{"compound": "C₂ONBr", "space_group": "P-1, No. 2", "method": "r2SCAN+rVV10", "total spin moment [μB per formula unit]": 0.00}
{"compound": "CsCo₄Ge₃", "space_group": "P4/mmm, No. 123", "method": "r2SCAN+rVV10", "magnetic moment [μB/formula unit]": 0.00}
{"compound": "Pu₄Sb₃P", "space_group": "Pm-3m, No. 221", "method": "GGA-PBEsol", "remark": "another spin order may be lower", "total magnetic moment per formula unit [μB]": 19.98}
{"compound": "LuCuSe₂", "space_group": "P3m1, No. 156", "method": "r²SCAN", "total spin moment [μB/formula unit]": 0.00}
{"compound": "Ca₈NbMo₇O₃₂", "space_group": "P-4, No. 81", "method": "r2SCAN+U", "remark": "the magnetic order is undecided", "magnetic moment per formula unit [μB]": 1.00}
{"compound": "CoCu₂In₄", "space_group": "R-3m, No. 166", "method": "HSE", "remark": "another spin order may be lower", "net magnetic moment per formula unit [μB]": 1.63}
{"compound": "VCu₈", "space_group": "I4/mmm, No. 139", "method": "GGA-PBEsol", "remark": "not the ground state", "total magnetic moment [μB per formula unit]": 2.32}
{"compound": "MgMn₃Te₄", "space_group": "P-4m2, No. 115", "method": "GGA-PBE", "total spin moment [μB/formula unit]": 0.00}